- gamma-potassium nitrate: PBE unit cell volume (hexagonal axes, 15 atoms) 248.9 Å³
- Pr5Os2Ag (space group I4/mcm, #140): r²SCAN unit cell volume 886.7 Å³, number of atoms in the cell 32
- KLi2Bi (space group Pmmn, #59): r2SCAN+rVV10 unit cell volume (Z = 2) 227.8 Å³
- Fe3Cr3O8 (space group R-3m): r2SCAN+U unit cell volume (hexagonal axes, Z = 3) 444.4 Å³
- zinc-blende BeSe (space group F-43m): PET-OMat-S (machine-learned potential) unit cell volume 139.0 Å³, number of formula units Z 4, volume per atom 17.37 Å³
- FeVO3 (space group Pna21): r²SCAN unit cell volume (Z = 8) 419.6 Å³
- GdNi2Al3 (space group P6/mmm): r²SCAN unit cell volume (18 atoms) 285.1 Å³
- Ni3TlTe3 (space group P6_3/m, #176): LDA unit cell volume 288.5 Å³, number of formula units Z 2
- β-silicon nitride: LDA unit cell volume (14 atoms) 144.0 Å³, volume per atom 10.28 Å³
- ZrMoN2 (space group R-3m, #166): MACE-MPA-0 (machine-learned potential) unit cell volume (hexagonal axes) 135.7 Å³, number of formula units Z 3
- RbSc2F7 (space group Cmmm, #65): r2SCAN+D3(BJ)-ATM unit cell volume (20 atoms) 284.0 Å³, volume per atom 14.20 Å³
- Zn2GaPN4 (space group Pmn2_1, #31): r2SCAN+D3(BJ)-ATM unit cell volume (16 atoms) 168.6 Å³, volume per atom 10.54 Å³
- Li7Ni (space group Fm-3m, #225): r²SCAN unit cell volume 521.0 Å³, number of formula units Z 4
- CsRb2I6Br (space group Cm): r2SCAN+rVV10 unit cell volume (Z = 2) 877.4 Å³
- Zr2AuBe2 (space group P4/mbm): r²SCAN unit cell volume 156.6 Å³, number of formula units Z 2
- Lu2Pt3Si (space group P-1): r²SCAN unit cell volume 220.4 Å³, number of formula units Z 2
- VZr2CN2 (space group P3m1, #156): PBEsol unit cell volume (6 atoms) 65.36 Å³, volume per atom 10.89 Å³
- BiSb3S6 (space group P2_1/m, #11): r2SCAN+rVV10 unit cell volume 499.2 Å³, number of atoms in the cell 20
- ZrMoSi (space group I4/mmm, #139): PBEsol unit cell volume 201.4 Å³, number of atoms in the cell 12
- Ba2CaGa (space group Cmmm, #65): r²SCAN unit cell volume (Z = 4) 736.3 Å³, volume per atom 46.02 Å³
- Hg4ZnTe5 (space group R3m): PET-OMat-S+D3(BJ) (machine-learned potential) unit cell volume (hexagonal axes) 1013 Å³, number of formula units Z 3, volume per atom 33.76 Å³
- TaRe2S5Se (space group P3m1, #156): BEEF-vdW unit cell volume 180.5 Å³, number of formula units Z 1
- LaRhSi3 (space group I4mm): r²SCAN unit cell volume 180.0 Å³, number of atoms in the cell 10
- NaZnHCl2 (space group Pmmm, #47): PET-OMat-S (machine-learned potential) unit cell volume 88.75 Å³, number of atoms in the cell 5